Computed values

When MgBeSn2P4 (I-4) is calculated with r2SCAN with spin–orbit coupling, the intrinsic charge-carrier density (ni, 900 K) is 1.5e+16 per cm³.